ZnPd4MgSc2 in R-3m, No. 166
functional: DFT (r2SCAN)
states at the Fermi level: 0.57 per eV per atom

PtNi2Fe in I-4m2, No. 119
functional: DFT (r2SCAN)
states at the Fermi level: 0.97 per eV per atom

NiDyC2 in Amm2, No. 38
functional: DFT (r2SCAN)
states at the Fermi level: 0.27 per eV per atom

SnFeMnTi in F-43m, No. 216
functional: DFT (r2SCAN)
states at the Fermi level: 0.43 per eV per atom

ZnAu3La2Si4 in P-4m2, No. 115
functional: DFT (r2SCAN)
states at the Fermi level: 0.21 per eV per atom

YCo4Ga in F-43m
functional: DFT (r2SCAN)
states at the Fermi level: 1.15 per eV per atom

SnPd2Zr2 in P4/mbm, No. 127
functional: DFT (r2SCAN)
states at the Fermi level: 0.50 per eV per atom

Mo4Nb5Ta in P4/mmm, No. 123
functional: DFT (r2SCAN)
states at the Fermi level: 0.75 per eV per atom

Sc3As in I-4, No. 82
functional: DFT (r2SCAN)
states at the Fermi level: 0.81 per eV per atom

La3Co4Ge4 in C2/m
functional: DFT (r2SCAN)
states at the Fermi level: 0.43 per eV per atom

Cu2Y in Imma, No. 74
functional: DFT (r2SCAN)
states at the Fermi level: 0.61 per eV per atom

GaSc2Ge2 in P4/mbm, No. 127
functional: DFT (r2SCAN)
states at the Fermi level: 0.46 per eV per atom

Ni3W3C in Fd-3m, No. 227
functional: DFT (r2SCAN)
states at the Fermi level: 0.86 per eV per atom

TlSr2Na2 in I4/mmm, No. 139
functional: DFT (r2SCAN)
states at the Fermi level: 0.59 per eV per atom

Co2LaB2N in I4/mmm, No. 139
functional: DFT (r2SCAN)
states at the Fermi level: 0.19 per eV per atom

Rh2SnSb in P21/m
functional: DFT (r2SCAN)
states at the Fermi level: 0.18 per eV per atom

Ga2InLa2 in Cmmm, No. 65
functional: DFT (r2SCAN)
states at the Fermi level: 0.52 per eV per atom

Bi2YF11 in Ibam, No. 72
functional: DFT (r2SCAN)
states at the Fermi level: 0.062 per eV per atom

Pt3RhTi in C2/m, No. 12
functional: DFT (r2SCAN)
states at the Fermi level: 0.86 per eV per atom

Zr2Rh2Cu2InAl in P-4m2
functional: DFT (r2SCAN)
states at the Fermi level: 0.64 per eV per atom

CrMo5Ta6 in Immm, No. 71
functional: DFT (r2SCAN)
states at the Fermi level: 0.55 per eV per atom

Pd5AgAu2 in Pbam
functional: DFT (r2SCAN)
states at the Fermi level: 0.70 per eV per atom

CuIrRh14 in Amm2, No. 38
functional: DFT (r2SCAN)
states at the Fermi level: 1.41 per eV per atom

Ag3Bi8S13 in C2/m
functional: r2SCAN+rVV10
states at the Fermi level: 0.14 per eV per atom